## BaZn<sub>2</sub>As<sub>2</sub>O<sub>8</sub> [P2<sub>1</sub>/c], lithium-on-zinc substitution, Wyckoff 4e, x = 0.43, y = 0.08, z = 0.72
r2SCAN with HSE06 band edges results
remark: further charges may be stable
zero phonon line (electron capture at charge 0): 3.36 eV
relaxation energy (electron capture at charge 0): 1.33 eV
mean phonon energy (electron capture at charge 0): 61 meV
lower bound on the Huang Rhys factor (electron capture at charge 0): 21.6
classical barrier to nonradiative capture (electron capture at charge 0): 0.78 eV
emission peak if radiative (electron capture at charge 0): 2.04 eV

## In<sub>2</sub>Sr<sub>3</sub>P<sub>4</sub> [Pnnm], carbon-on-phosphorus substitution, 4g site at (0.24, 0.57, 0)
r2SCAN+rVV10 with HSE06 band edges results
zero phonon line (hole capture at charge -1): 0.69 eV
relaxation energy (hole capture at charge -1): 0.32 eV
mean phonon energy (hole capture at charge -1): 24 meV
lower bound on the Huang Rhys factor (hole capture at charge -1): 13.3
classical barrier to nonradiative capture (hole capture at charge -1): 0.11 eV
emission peak if radiative (hole capture at charge -1): 0.38 eV

## YAM (Al<sub>2</sub>Y<sub>4</sub>O<sub>9</sub>), yttrium vacancy defect, Wyckoff 4e, x = 0.34, y = 0.13, z = 0.94
r2SCAN with HSE06 band edges results
remark: further charges may be stable
zero phonon line (electron capture at charge -2): 3.87 eV
relaxation energy (electron capture at charge -2): 1.35 eV
mean phonon energy (electron capture at charge -2): 47 meV
lower bound on the Huang Rhys factor (electron capture at charge -2): 28.5
classical barrier to nonradiative capture (electron capture at charge -2): 1.18 eV
emission peak if radiative (electron capture at charge -2): 2.53 eV

## benitoite-type BaSi<sub>4</sub>O<sub>9</sub>, aluminum-on-silicon substitution, 2c site (1/3, 2/3, 0)
r2SCAN with HSE06 band edges results
remark: further charges may be stable
zero phonon line (electron capture at charge 0): 4.70 eV
relaxation energy (electron capture at charge 0): 1.28 eV
mean phonon energy (electron capture at charge 0): 85 meV
lower bound on the Huang Rhys factor (electron capture at charge 0): 15.1
classical barrier to nonradiative capture (electron capture at charge 0): 2.28 eV
emission peak if radiative (electron capture at charge 0): 3.42 eV